Calculated properties

SevenNet-l3i5 (machine-learned potential) predicts that Pt4GeSi3 [Pm] has a unit cell volume of 126.9 Å³ and a number of atoms in the cell of 8. SCAN predicts that HfN [P63/mmc] has a unit cell volume (4 atoms) of 45.45 Å³ and a volume per atom of 11.36 Å³. PBEsol predicts that NbRuSi2 [P4/nmm] has a conventional cell volume (8 atoms) of 117.2 Å³. r2SCAN gives AlBeNO3Si [Pm] a unit-cell volume (14 atoms) of 139.6 Å³.